Calculated properties

Compound & Space group & Case & Functional & Remark & Result \\
\hline
YK$_{3}$Sb$_{2}$O$_{6}$ & P-3m1 & - & DFT-r2SCAN & - & formation energy -2.18 eV/atom \\
MgSn2O5 & Cmcm & N on O's site, site 8f at 0 0.31 0.06, in the growth that favours it most & r2SCAN with HSE06 band edges & - & formation energy with Fermi level at valence band top (charge +1) 2.92 eV; formation energy with Fermi level at valence band top (charge 0) 3.05 eV; formation energy with Fermi level at valence band top (charge -1) 5.18 eV \\
low quartz (SiO$_{2}$) & - & Ge on the Si site complexed with Hf on the Si site & DFT-HSE06 & - & binding energy (positive if they attract) (Ge_Si(0) + Hf_Si(0) → Ge_Si–Hf_Si(0)) -0.06 eV \\
RbSr$_{4}$B$_{3}$O$_{9}$ & Ama2 & p-type carriers & HSE06 + SOC & The holes are so heavy that they may hop rather than move in bands, which the calculation assumes & Seebeck coefficient at 300 K (doping 1e+18 per cm³) 710 μV/K; Seebeck coefficient at 300 K (doping 1e+19 per cm³) 512 μV/K; Seebeck coefficient at 300 K (doping 1e+20 per cm³) 314 μV/K; Seebeck coefficient at 300 K (doping 1e+21 per cm³) 117 μV/K \\
TeSe$_{3}$O$_{8}$ & Pm & - & r2SCAN+D3(BJ) & - & volume 14.2 Å³/atom \\
GaMg$_{2}$CuS$_{4}$ & I-42m & at 300 K & DFT-r2SCAN & - & median free path (heat carriers) 110 nm; median speed (heat carriers) 2.7 km/s; median lifetime (heat carriers) 31 ps \\
GaZn$_{2}$AgS$_{4}$ & I-42m & - & DFT-PBEsol & - & long-wavelength refractive index (mean over directions) 2.595 \\
Mn$_{2}$K$_{3}$Cl$_{7}$ & I4/mmm & - & r2SCAN+U+rVV10 & - & bulk over shear modulus 2.19; longitudinal sound speed 4.35 km/s; transverse sound speed 2.32 km/s; mean sound speed 2.59 km/s; Debye temperature 259 K; minimum lattice thermal conductivity 0.56 W/(m K) \\
Sc5IrPt2 & Pbam & - & DFT-r2SCAN & - & resistivity times mean free path along worst axis 31.6 ×10⁻¹⁶ Ω m² \\
Cs2HgF6 & Fm-3m & - & DFT (LDA) & - & density of states within about 0.2 eV of the Fermi level 1.004 states/eV per atom \\
KCa2YBr8 & P2/m & - & r2SCAN+rVV10 & - & electron density of states mass 5.7 m_e; effective density of conduction states at 300 K 3.4e+20 per cm³; distance to the next conduction band 0.00 eV; hole mass 7.5 m_e; hole density of states mass 6.6 m_e; effective density of valence states at 300 K 4.2e+20 per cm³ \\
Ba2ThPoO6 & R-3 & - & DFT-r2SCAN & - & mean Bader basin volume (Ba) 24.6 Å³; mean Bader basin volume (Th) 17.6 Å³; mean Bader basin volume (Po) 15.6 Å³; mean Bader basin volume (O) 15.7 Å³ \\
PtPd$_{2}$Mg$_{3}$Y$_{3}$ & P-62m & - & DFT-r2SCAN & - & interband ε2 (0.5 eV) 95; interband ε2 (0.75 eV) 55; interband ε2 (1 eV) 38; interband ε2 (1.25 eV) 23; interband ε2 (1.5 eV) 18; interband ε2 (2 eV) 14 \\
NbMo3O11 & P21/c & - & r2SCAN+rVV10 & - & density 4.19 g/cm³; energy above competing phases 20 meV/atom; cohesive energy 6.02 eV/atom; states at Fermi level 0.16 per eV per atom \\
Cs2TlInF6 & Fm-3m & - & DFT-r2SCAN & - & mean Bader charge (Cs) 0.92 e; mean Bader charge (Tl) 0.89 e; mean Bader charge (In) 2.16 e; mean Bader charge (F) -0.82 e \\
rooseveltite (BiAsO$_{4}$) & - & (010) surface plane, outermost layer half a layer of O, subsurface O, BiO, As, O, O, As, BiO, O, 2 O and O, from the bulk band edges & DFT-r2SCAN & - & surface electron affinity 4.05 eV \\
Rh$_{4}$Y$_{3}$Ge$_{13}$ & Pm-3n & - & DFT-r2SCAN & - & density 7.48 g/cm³; energy above competing phases 75 meV/atom; cohesive energy 4.75 eV/atom; states at Fermi level 0.27 per eV per atom \\
ZnS$_{2}$C$_{2}$N$_{2}$ & C2/m & - & DFT-r2SCAN & - & shear modulus 10 GPa; Young's modulus 26 GPa \\
RuV$_{3}$Ti$_{2}$ & P6$_{3}$/mmc & - & DFT-r2SCAN & - & bulk modulus 188 GPa \\
Rh$_{6}$MnTi & P4/mmm & - & DFT-r2SCAN & - & electrons per atom (filled shells, Ti 3d) 2.7; band centre from the Fermi level (filled shells, Ti 3d) -2.44 eV; electrons per atom (filled shells, Mn 3d) 5.5; band centre from the Fermi level (filled shells, Mn 3d) -2.84 eV; electrons per atom (filled shells, Rh 4d) 8.3; band centre from the Fermi level (filled shells, Rh 4d) -2.82 eV \\
Ga$_{2}$PdBa$_{2}$ & C2/m & - & DFT-r2SCAN & - & states at the Fermi level per eV per atom of its element (Ba 5d) 0.60; states at the Fermi level per eV per atom of its element (Pd 4d) 0.22; states at the Fermi level per eV per atom of its element (Ga 4s) 0.038; states at the Fermi level per eV per atom of its element (Ga 4p) 0.85 \\
NiPt3 & Pmmn & - & DFT-r2SCAN & - & states at Fermi level with spin-orbit coupling 1.22 per eV per atom; cohesive energy with spin-orbit coupling 5.01 eV/atom \\
W$_{4}$BaO$_{12}$ & Im-3m & Mo on the W site, 1 in 8 & DFT-HSE06 & - & density of states within about 0.4 eV of the Fermi level 0.149 states/eV per atom \\
amorphous Si74Al15Ti11 oxide & - & - & r2SCAN+rVV10 & a learned potential made the glass & density 2.439 g/cm³; Young's modulus 68.272 GPa; mean coordination of the cations 4.068; mean bond length 1.665 Å; formation energy -3.005 eV/atom \\
V$_{2}$NiTe$_{2}$O$_{10}$ & P-1 & - & r2SCAN+U & - & energy above hull 0.0 meV/atom; density 5.35 g/cm³; formation energy with spin-orbit coupling -1.729 eV/atom \\
ordered Mg$_{0.5}$Zn$_{0.5}$NaF$_{3}$ & Fm-3m & - & PET-MAD-S 1.6 (machine-learned potential) & - & lowest optical phonon at the zone centre (negative if imaginary) -133.0 cm⁻¹ \\
ordered Hf$_{0.5}$Zr$_{0.5}$Mn$_{2}$ & F-43m & +0.5% uniaxial strain along [110] & PET-OMat-S (machine-learned potential) & - & energy relative to the unstrained cell 0.086 meV/atom; uniaxial stress, positive in tension 0.413 GPa \\
Mo$_{2}$NbTa$_{8}$ & C2/m & - & DFT-r2SCAN & - & states at the Fermi level 0.99 per eV per atom \\
NaIO$_{2}$F$_{2}$ & Cmcm & - & DFT-r2SCAN & - & shear modulus 13.8 GPa; Young's modulus 36.2 GPa; Poisson ratio 0.31; density 3.92 g/cm³; hydrostatic bulk modulus 31.0 GPa; universal anisotropy index 3.9 \\
AgGeTeO6 & C2/c & - & DFT-r2SCAN & - & bulk modulus 114 GPa \\
a-Hf$_{26.4}$La$_{4.9}$Al$_{3.5}$O$_{65.3}$ & - & - & r2SCAN+rVV10 & a learned potential made the glass & electronic dielectric constant 4.22; static dielectric constant 19.9 \\
PtSbTe$_{4}$ & P2/m & - & r2SCAN+rVV10 & - & layer spacing in the crystal 5.77 Å; shortest contact between layers 3.40 Å \\